ordered BiSe0.5S2.5 (space group #63)
functional: r2SCAN+rVV10
volume of the conventional unit cell (32 atoms): 951.7 Å³

ZnCd2 (space group #225)
functional: PET-OMat-S (machine-learned potential)
volume of the conventional unit cell: 272.4 Å³
number of formula units Z: 4

delafossite CuScO2 (space group R-3m)
functional: DFT-HSE06
volume of the conventional unit cell (hexagonal axes): 153.4 Å³
number of atoms in the cell: 12
volume per atom: 12.78 Å³

MgZn2F6 (space group #136)
functional: DFT-r2SCAN
volume of the conventional unit cell: 203.4 Å³
number of atoms in the cell: 18

fcc Ti
functional: DFT-PBEsol
volume of the conventional unit cell (4 atoms): 66.55 Å³
volume per atom: 16.64 Å³

Pb2Si4C5Ge (space group #8)
functional: PET-OMat-S (machine-learned potential)
volume of the conventional unit cell: 345.3 Å³
number of atoms in the cell: 24

Fe5Pd (space group #123)
functional: DFT-r2SCAN
volume of the conventional unit cell: 222.7 Å³
number of formula units Z: 3

BaSrTi2O6 (space group Fm-3m)
functional: optB88-vdW
remark: doubtful: the cells may differ in a second way, such as a distortion that only some of them made, so their differences needn't come from the stated change
volume of the conventional unit cell: 502.7 Å³
number of atoms in the cell: 40
volume per atom: 12.57 Å³

LaZn2GeP (space group #63)
functional: DFT-r2SCAN
volume of the conventional unit cell: 410.8 Å³
number of atoms in the cell: 20

LaNiGe (space group #194)
functional: MACE-MPA-0 (machine-learned potential)
volume of the conventional unit cell (Z = 2): 129.3 Å³
volume per atom: 21.55 Å³

Li4MgZnCd2As4 (space group #121)
functional: BEEF-vdW
volume of the conventional unit cell: 487.3 Å³
number of formula units Z: 2

Pt7Sn3 (space group #12)
functional: DFT-r2SCAN
volume of the conventional unit cell (20 atoms): 338.6 Å³

MgHgZn2Se4 (space group #8)
functional: vdW-DF-C09
volume of the conventional unit cell: 407.1 Å³
number of formula units Z: 2

ordered Mo0.5W0.5TiO4 (space group #8)
functional: PET-MAD-S 1.6 (machine-learned potential)
volume of the conventional unit cell: 293.0 Å³
number of atoms in the cell: 24

Zr4AsP3Te2Se2 (space group #1)
functional: DFT-HSE06
volume of the conventional unit cell (12 atoms): 245.3 Å³

ThNF (space group R-3m)
functional: r2SCAN+rVV10
volume of the conventional unit cell (hexagonal axes): 279.9 Å³
number of atoms in the cell: 18

SnC7 (space group #215)
functional: PBE+D3(BJ)
volume of the conventional unit cell: 64.30 Å³
number of formula units Z: 1

RhInSb2 (space group #64)
functional: r2SCAN+rVV10
volume of the conventional unit cell (Z = 8): 723.2 Å³

In2GaBP3Sb (space group #38)
functional: DFT-HSE06
volume of the conventional unit cell: 355.8 Å³
number of atoms in the cell: 16
volume per atom: 22.24 Å³

La2PdZnSb2O2 (space group #115)
functional: DFT-r2SCAN
volume of the conventional unit cell (8 atoms): 169.7 Å³

SnS2 (space group I-42d)
functional: MACE-MPA-0+D3(BJ) (machine-learned potential)
volume of the conventional unit cell: 314.2 Å³
number of formula units Z: 4

RuMoN2 (space group #123)
functional: DFT (LDA)
volume of the conventional unit cell (Z = 1): 38.38 Å³

InAgTe2 (space group #113)
functional: PET-OMAD-S (machine-learned potential)
volume of the conventional unit cell (8 atoms): 223.1 Å³

CrAu4 (space group #12)
functional: CHGNet 0.3.0 (machine-learned potential)
volume of the conventional unit cell: 174.9 Å³
number of atoms in the cell: 10